DFT results

NaCl-type ruthenium monohydride by HSE06+D3 => ρ 11.42 g/cm^3, energy relative to competing phases 83 meV per atom
anti-CdCl2-type Cs2O (R-3m), Ca on Cs's site, in the growth that favours it most by r2SCAN+rVV10 with HSE06 band edges => formation energy E$_{f}$ of the defect with charge +1 for a Fermi level at the top of the valence band -0.65 eV, formation energy E$_{f}$ of the defect with charge 0 for a Fermi level at the top of the valence band 1.04 eV, formation energy E$_{f}$ of the defect with charge -1 for a Fermi level at the top of the valence band 3.97 eV
CaMg$_{3}$C$_{4}$O$_{12}$ (No. 155), n-type conduction by r2SCAN + SOC => peak τ-scaled power factor σS²/τ at 300 K 8.9 ×10¹⁰ W/(m K² s), peak τ-scaled power factor σS²/τ at 600 K 20 ×10¹⁰ W/(m K² s), peak τ-scaled power factor σS²/τ at 900 K 26 ×10¹⁰ W/(m K² s)
FeCo$_{3}$N$_{4}$ (No. 121) by HSE06 => theoretical energy gap for one spin direction 0.79 eV
Ni$_{4}$Sr$_{3}$Li$_{3}$N$_{4}$ (No. 71) by r2SCAN => density of states at the Fermi energy 0.42 per eV per atom
InHgCl (No. 216) by PBEsol => lowest q = 0 optical phonon frequency ν$_{opt}$ (minus sign if imaginary) 63.21 cm^-1
Sr8P5F (I-4) by r2SCAN+rVV10 shifted to the HSE06 gap => theoretical onset energy in excess of the band gap E$_{g}$ 0.28 eV, direct absorption onset at α = 10 μm⁻¹ 2.64 eV, direct-transition absorption coefficient α(589 nm) 2.4 per μm, ideal PCE at 0.5 μm absorber thickness (direct transitions only) 22.2 %
Cu$_{9}$PtAg$_{2}$Ni$_{3}$ (No. 8) by PBEsol => volume per atom 12 Å³/atom
Sn$_{2}$CdMg$_{2}$Te$_{5}$ (No. 160) by LDA => volume per atom 36 Å³/atom
Sr3Au9In2 (Immm) by r2SCAN => 5d-projected electron count per Au site in the occupied bands 9.8, occupied Au 5d band center relative to the Fermi level -4.42 eV, 5s-projected electron count per In site in the occupied bands 1.5, occupied In 5s band center relative to the Fermi level -5.52 eV, 5p-projected electron count per In site in the occupied bands 2.4, occupied In 5p band center relative to the Fermi level -3.43 eV
C14H13BClF2N3O (P-1) by r2SCAN+rVV10 => magnitude of C$_{Q}$(O) 8.66 MHz, highest-frequency O NQR line 2.54 MHz, chlorine electric field gradient (V$_{zz}$) 34.5 ×10²¹ V/m², EFG asymmetry parameter η at the Cl site 0.15, magnitude of C$_{Q}$(Cl) 68.1 MHz, highest-frequency Cl NQR line 34.2 MHz
Sr$_{2}$SnO$_{4}$ (strontium orthostannate) (No. 189), (10-11) face by r2SCAN (remark: may be polar) => surface energy σ 1.1 J m-2
ScPt2Pb (Fm-3m) by SevenNet-l3i5 (machine-learned potential) => lowest q = 0 optical phonon frequency ν$_{opt}$ (minus sign if imaginary) 41.95 cm^-1
strontium carbide-II (No. 15), n-type conduction by HSE06 + SOC => peak τ-scaled power factor σS²/τ at 300 K 3.8 ×10¹⁰ W/(m K² s), peak τ-scaled power factor σS²/τ at 600 K 11 ×10¹⁰ W/(m K² s), peak τ-scaled power factor σS²/τ at 900 K 20 ×10¹⁰ W/(m K² s)
Zn$_{6}$IrRhBa$_{2}$ (No. 166) by r2SCAN => ε′(633 nm) 4.7, absorptive part ε$_{2}$ of the complex permittivity for 633 nm light 9.1
Ca$_{5}$Te$_{3}$O$_{14}$ (110) surface (No. 64), top layer O, then Ca, from the bulk band edges by HSE06 => surface ionization energy 5.6 eV
Au2InAlS2Se2 (C2), -2% biaxial strain in the (010) plane by SevenNet-l3i5 (machine-learned potential) => volume per atom 25 Å³/atom
SiTe (silicon monotelluride) (No. 8) by r2SCAN + SOC => spin splitting of the valence band 6 meV, conduction band spin-splitting energy 63 meV
Mg$_{4}$Sr (110) surface (No. 87), 10.2 Å thick film by vdW-DF-cx => work function 3.0 eV
Ca$_{5}$As$_{2}$OS (No. 36) by r2SCAN shifted to the HSE06 gap => theoretical onset energy in excess of the band gap E$_{g}$ 0.01 eV, direct absorption onset at α = 10 μm⁻¹ 2.93 eV, direct-transition absorption coefficient α(589 nm) 2.9 per μm, ideal PCE at 0.5 μm absorber thickness (direct transitions only) 23.2 %
Cu$_{2}$CaSi$_{2}$ (103) surface (No. 139) by r2SCAN => H adsorption energy (r2SCAN) -0.54 eV, adsorption energy of CH$_{3}$ calculated with the r²SCAN functional 0.04 eV, ΔE(H*) − ΔE(CH$_{3}$*) computed with r2SCAN -0.58 eV
Co$_{4}$Y$_{3}$B$_{4}$N$_{3}$ (101) surface (No. 139), top layer half a layer of Y, then Co, B, N and Y by r2SCAN => work function 3.3 eV
PdCu$_{24}$Sr$_{7}$O$_{32}$ (No. 35) by r2SCAN+U => ρ 5.42 g/cm^3, energy relative to competing phases 54 meV per atom
Nb (110)/ThO$_{2}$ (111) interface by r2SCAN+rVV10 (remark: this method failed a lab check: a work of adhesion's change between two substrates) => work of separation 1.52 J m-2, work of adhesion (capped at twice the metal surface energy) 1.52 J m-2, equilibrium wetting angle θ$_{eq}$ 113 °
ordered Mg$_{0.5}$Hg$_{0.5}$SnAs$_{2}$ (No. 82) by r2SCAN+rVV10 shifted to the HSE06 gap => RI (long-wavelength limit) 3.64, ε$_{inf}$ 13.3, n(589 nm) 4.52, double refraction at long wavelengths 0.003, birefringence at a wavelength of 589 nm 0.298, direct absorption onset at α = 1 μm⁻¹ 0.54 eV
VB$_{2}$ contact to CdS (0001) by r2SCAN with HSE06 band edges (remark: this method failed its lab check) => Φ$_{Bn}$ -0.09 eV, Φ$_{Bp}$ 2.25 eV
VNbO$_{5}$ (No. 129), n-type conduction by r2SCAN + SOC => 900 K Seebeck coefficient when doped to 1e+18 carriers per cubic centimeter -707 μV/K, 900 K Seebeck coefficient when doped to 1e+19 carriers per cubic centimeter -508 μV/K, 900 K Seebeck coefficient when doped to 1e+20 carriers per cubic centimeter -311 μV/K, 900 K Seebeck coefficient when doped to 1e+21 carriers per cubic centimeter -120 μV/K
Sn3Pb3Si2 (P3m1), +1% biaxial strain in the (0001) plane, other dimensions held by r2SCAN => average nearest-neighbor distance 2.722 Å, shortest Si nearest-neighbour distance 2.394 Å, longest Si–neighbour distance in the first coordination sphere 2.394 Å
Ni$_{4}$NaP$_{3}$ (No. 123) by HSE06 => theoretical VBM–CBM gap 0.0 eV
ScTeI (No. 59), nanosheet, 1L nanosheet by rVV10 => surface ionization energy 5.3 eV
CuMg2GaSe4 (I-42m), Cu vacancy by r2SCAN with HSE06 band edges => transition level ε(0/-) measured from the VBM 0.14 eV, transition level ε(0/-) measured down from the CBM 2.07 eV
thortveitite-type indium germanate (No. 12), n-type conduction by r2SCAN + SOC => 900 K Seebeck coefficient when doped to 1e+18 carriers per cubic centimeter -470 μV/K, 900 K Seebeck coefficient when doped to 1e+19 carriers per cubic centimeter -275 μV/K, 900 K Seebeck coefficient when doped to 1e+20 carriers per cubic centimeter -109 μV/K